r²SCAN+U run on CuCoO₂ (P4₂/mmc) finished: unit cell volume (8 atoms) = 90.56 Å³